Simulation summary

With r²SCAN+rVV10, we obtain for AgCuCdSiTe4 (I-4) an upper limit of the phonon spectrum of 357 cm-1, a highest zone-centre LO frequency of 357 cm-1, a mean vibrational frequency of 133 cm-1, a Debye temperature from the first moment of the phonon density of states of 255 K, a max. phononic bandgap width of 147 cm-1 and a zero-point energy correction of 24.7 meV atom⁻¹.
With DFT (r2SCAN), we obtain for Ru3Ga (C2, no. 5) a calculated band gap Eg of 0.0 eV.